Computed values

r2SCAN run on LaRh3Si2 (Imma), (010) surface, ending in LaRh over Si and, on the other side, ending in Si over 2 Rh finished: mean specific surface energy = 1.90 J/m^2, average of the principal surface stresses (mean of both faces, tension positive) = 1.4 N/m
r²SCAN+D3(BJ) run on Si2Sb2TeSe5 (No. 1), pressure: 2 GPa finished: average volume per atom = 26 Å3/atom
r²SCAN+rVV10 run on cubic titanium carbide (100) grown on rock-salt strontium polonide (100) (remark: this method failed a lab check: work of separation) finished: interfacial work of separation = 0.59 J/m^2
r²SCAN+rVV10 run on chalcopyrite copper aluminum ditelluride (001) grown on trigonal BaMg2P2(10-11) finished: d_min (film–substrate) = 2.99 Å
r²SCAN and HSE06 run on SrLaZnRuO6 (No. 7) (remark: signs depend on the cell's orientation) finished: d11 = -1.0 pC/N, d12 = 0.2 pC/N, d13 = 0.2 pC/N, d15 = -2.1 pC/N, d24 = 1.4 pC/N, d26 = -2.7 pC/N
PBEsol run on InTaO4 (No. 65) finished: lowest zone-centre optic mode frequency (negative when imaginary) = 38.54 1/cm
PET-MAD, harmonic, on a structure that the potential relaxed and DFT didn't run on Al4O5 (No. 14) finished: MLIP-predicted lowest ω_opt(Γ) (< 0 if imaginary) = 54 1/cm, ω_max(Γ) (MLIP, no LO-TO splitting) = 899 1/cm, lowest vibrational wavenumber among modes that double the unit cell (machine-learned force field, negative when imaginary) = 18 1/cm, most negative phonon frequency (MLIP, 0 if no imaginary modes) = 0 1/cm, maximum phonon frequency (machine-learning potential) = 899 1/cm, average phonon frequency from a machine-learning interatomic potential = 468 1/cm
r2SCAN run on epsilon-Bi2O3, 300 K finished: wavenumber below which modes carry 50% of the heat in a polycrystal with 100 nm grains = 41 1/cm, wavenumber below which modes carry 90% of the heat in a polycrystal with 100 nm grains = 386 1/cm